Calculated properties

[r2SCAN meta-GGA] KTl3(SeO3)2 (space group P-3m1): distance to the next valence band = 0.00 eV
[r2SCAN meta-GGA] ErNi4As2 (space group P42/mnm) (remark: 4f levels left out): calculated band gap = 0.00 eV